We ran r²SCAN+rVV10 on Ag3TeI (R3) and found that its electron DOS mass mde is 0.35 mₑ, its conduction band effective density of states Nc at 300 K is 5.2e+18 cm⁻³, its energy separation to the next conduction band is 0.93 eV, its valence-band hole effective mass is 0.90 mₑ, its valence band DOS mass is 2.0 mₑ and its valence band effective density of states Nv at 300 K is 7.1e+19 cm⁻³.
We ran HSE06 on AgInS4Zn2 (I-4) and found that its ε∞ is 5.48, its wavenumber of the lowest optical phonon at the Γ point is 58 cm-1 and its highest Γ-point phonon frequency including LO–TO splitting is 347 cm-1.
When AgCaRh (Imma) is calculated with r²SCAN, the 3d-projected local density of states at the Fermi level per eV per calcium atom is 0.23, the 4d-projected local density of states at the Fermi level per eV per rhodium atom is 1.33 and the 4d-projected local density of states at the Fermi level per eV per silver atom is 0.11.
When AuCu3-type TmIn3(111)/rhombohedral GeSb2Te4(0001) is calculated with r²SCAN+rVV10 (remark: this method failed a lab check: work of separation), the work of separation is 0.57 J m-2.
When CaO6Zn5 (P31m) is calculated with PBEsol, the θD from the mean sound velocity is 372.6 K.
When BGeRh3 (P4/mbm) is calculated with r²SCAN, the mean net atomic charge of Rh from Bader analysis is -0.21 e, the mean net atomic charge of Ge from Bader analysis is 0.52 e and the mean net atomic charge of B from Bader analysis is 0.10 e.
We ran r²SCAN on the (111) facet of CeSn3 (Pm-3m) (terminated by CeSn3 over CeSn3) and found that its work function is 3.68 eV.
When F6Fr2InK (Fm-3m) is calculated with r²SCAN, the energy separation between the two highest valence bands is 0.00 eV.
When RbNaZnS2 (C2/c) is calculated with r²SCAN+rVV10 shifted to the HSE06 gap, the n(589 nm) for E ⊥ bc is 2.01, the index of refraction for b-polarized light (589 nm) is 2.01 and the index of refraction for c-polarized light (589 nm) is 2.10.
We ran r²SCAN on Mo6GaAl (Pm-3) and found that its reflectivity for light of wavelength 450 nm is 57 %, its reflectivity for light of wavelength 550 nm is 59 %, its reflectivity for light of wavelength 633 nm is 58 % and its reflectivity for light of wavelength 650 nm is 58 %.
We ran r²SCAN on the (001) facet of Co2P2U (P4/nmm) (terminated by a half-occupied layer of P over Co) and found that its work function is 5.41 eV.
We ran r²SCAN on F8KRe (P4/nmm) and found that its maximum phonon frequency is 688 cm-1, its phonon band centre is 319 cm-1, its Debye temperature from the first moment of the phonon density of states is 612 K, its largest gap in the vibrational density of states (VDOS) is 106 cm-1, its ZPE is 59.3 meV atom⁻¹ and its specific heat cv at 298 K is 0.520 J/g·K.
When Ca2Cl2S (R-3m) is calculated with HSE06+D3(BJ), the elastic stiffness constant C44 is 11.24 GPa and the νH is 0.261.
When AuCs3K2Sb2 (R-3m) (biaxially strained by +2.4% in the (0001) plane, cell otherwise fixed) is calculated with r²SCAN, the frequency of the lowest Γ-point optical mode (negative values denote imaginary frequencies) is 30.70 cm-1, the average high-frequency dielectric constant is 6.233 and the isotropically averaged refractive index n(λ → ∞) is 2.497.
When a-SbS is calculated with r²SCAN+rVV10 (remark: a learned potential made the glass), the density is 4.469 g/cm³, the Young modulus is 21.626 GPa, the mean coordination number ⟨r⟩ is 2.573, the average bond length d_avg is 2.577 Å and the energy of formation ΔEf is -0.143 eV per atom.
We ran r²SCAN on the (112) facet of CoCuGe2Pd2 (Pmn21) (nonmagnetic calculation) and found that its surface formation energy is 1.30 J m-2.
We ran PBEsol on the (110) surface of V2NbTa2C5 (I4/mmm) (4.3 Å film) and found that its work function is 3.60 eV.
We ran r²SCAN on KLu2O6Ta (C2/m) (remark: doubtful) and found that its harmonic average of the effective mass of holes over crystal directions is 2.032 mₑ.
We ran r²SCAN+rVV10 on Cl6InNa3 (P-31c) and found that its energy above hull (E_hull) is 0.0 meV atom⁻¹, its atomization energy per atom is 3.27 eV per atom and its density is 2.65 g/cm³.
When amorphous Zr57Hf16Y16Ti11 oxide is calculated with r²SCAN with HSE06's shift (remark: a learned potential made the glass), the calculated optical band gap (Tauc) is 4.627 eV and the refractive index at a wavelength of 633 nm is 2.186.
We ran r²SCAN on GeInPt (C2/m) and found that its modulus of rigidity is 49.3 GPa, its Young modulus is 129 GPa, its Poisson's ratio is 0.31, its density is 11.2 g/cm³, its K is 111 GPa and its universal elastic anisotropy index is 0.74.
When a potassium dopant on a barium site in Ba4O10Zr3 (I4/mmm) (4e (0, 0, 0.3), under optimal growth conditions for forming this defect) is calculated with r²SCAN with HSE06 band edges, the E_f(q = 0, EF = E_VBM) is 1.09 eV and the E_f(q = -1, EF = E_VBM) is 1.81 eV.
When HfSeS on MoTe2 is calculated with r²SCAN+rVV10 with HSE06 band edges, the CBO (HfSeS − MoTe2) is -0.936 eV.
We ran r²SCAN+rVV10 on C9H11AlO2Se (P-1) and found that its elastic constant C11 is 17.3 GPa, its elastic constant C12 is 9.2 GPa, its elastic constant C13 is 7.5 GPa, its elastic constant C22 is 14.7 GPa, its elastic constant C23 is 5.4 GPa and its elastic constant C33 is 17.1 GPa.